Task: estimate the HSE06 with spin–orbit coupling result for electrons in HfOs (space group Pm-3m).
Answer: S at carrier concentration 1e+18 cm⁻³ and T = 900 K 18 μV K⁻¹, S at carrier concentration 1e+19 cm⁻³ and T = 900 K 18 μV K⁻¹, S at carrier concentration 1e+20 cm⁻³ and T = 900 K 17 μV K⁻¹ and S at carrier concentration 1e+21 cm⁻³ and T = 900 K 8 μV K⁻¹

Task: estimate the r²SCAN+U result for Sr₂NbMoO₆ (space group No. 14).
Answer: volume per atom 13 Å3/atom

Q: What does PET-OMAD-S (machine-learned potential) give for BeLi₂Br₄ (space group No. 121)?
A: The lowest optical phonon frequency at Γ (imaginary shown as negative) is 38.74 cm^-1.

Q: What does DFT (r2SCAN) give for SrCaCu₂H₆ (space group No. 15)?
A: The hull distance is 62 meV/atom, the cohesive energy Ec is 2.93 eV atom⁻¹ and the crystal density is 3.59 g/cm3.